Crystal, Space group, Method, Result
Sc3Zr3In, P63/m, DFT-r2SCAN, elastic constant (C11) 113 GPa; elastic constant (C12) 63.8 GPa; elastic constant (C13) 46.8 GPa; elastic constant (C33) 127 GPa; elastic constant (C44) 31.7 GPa
BiSb2As, "R3m, No. 160", r²SCAN+rVV10, elastic constant (C11) 77.1 GPa; elastic constant (C12) 29.6 GPa; elastic constant (C13) 15.6 GPa; elastic constant (C33) 32.1 GPa; elastic constant (C44) 10.2 GPa; elastic constant (C14) -2.6 GPa